Compound	Space group	Method	Remark	Maximum zone-center phonon frequency (no LO-TO splitting) [1/cm]
(NH4)2VOF4	Pna21	r2SCAN+U+rVV10	without LO-TO splitting	3456
Mn3(AsO4)2	P21/c	r2SCAN+U	without LO-TO splitting	883
HfNbZnC	P3̄m1, trigonal	SevenNet-l3i5 (machine-learned potential)	without LO-TO splitting	523
TaMoSSe₃	P3m1, trigonal	rVV10	without LO-TO splitting	394